Q: What does DFT (r2SCAN) give for Li$_{5}$MoO$_{5}$ (C2/m)?
A: The total magnetic moment per formula unit is 0.00 μB.

Q: What does DFT (r2SCAN) give for YPdAg$_{2}$ (Pmmn)?
A: The net moment m per formula unit is 0.00 Bohr magnetons.

Q: What does r²SCANh give for Yb$_{2}$YF$_{7}$ (C2/c)?
A: The magnetic moment is 0.00 μB/formula unit.

Q: What does DFT (r2SCAN) give for Ba3ZrO5 (P-4n2)?
A: The net moment m per formula unit is 0.00 Bohr magnetons.

Q: What does DFT (r2SCAN) give for LaVCrB$_{6}$ (Imm2)?
A: The magnetic moment per formula unit is 0.00 μB.

Q: What does hybrid DFT (HSE06) give for Gd2S3-type Sc2O3 (Pnma)?
A: The total magnetic moment is 0.00 μB/formula unit.

Task: estimate the PBEsol+U result for EuIrCuZn (R3m) (remark: another spin order may be lower).
Answer: net magnetic moment 7.09 μB per formula unit

Q: What does DFT (r2SCAN) give for GdHS (P6$_{3}$/mmc)?
A: The total magnetic moment is 0.00 μB/formula unit.

Task: estimate the DFT (r2SCAN) result for BaWF$_{8}$ (P4/nmm).
Answer: total magnetic moment 0.00 μB per formula unit

Task: estimate the r²SCAN+U result for VO2F (C2/m).
Answer: magnetic moment per formula unit 0.00 μB

Task: estimate the DFT (r2SCAN) result for Gd$_{4}$Au$_{5}$Sn$_{3}$ (P$\bar{4}$3m).
Answer: total magnetic moment 29.2 μB per formula unit

Task: estimate the DFT (r2SCAN) result for TmCuO$_{2}$ (P2/c) (remark: 4f moments left out).
Answer: net magnetic moment 0.00 μB/formula unit